Simulation summary

compound  space group  method  k (film, λ = 365 nm)  real part of the film's complex refractive index at 365 nm
CsHgIn6  P4/mmm  r2SCAN, with independent particles  3.19  1.59
RhMgP  Pnma, No. 62  r2SCAN+rVV10, with independent particles  1.86  2.65
TbAu2TlAs2  P63/mmc  r2SCAN, with independent particles  2.18  3.06
Ga2Mn  P4/mmm, No. 123  r2SCAN+rVV10, with independent particles  2.68  2.79